With DFT-r2SCAN, we obtain for Na$_{4}$Mn$_{4}$P$_{3}$N [C2/m] a formation energy of -0.60 eV/atom.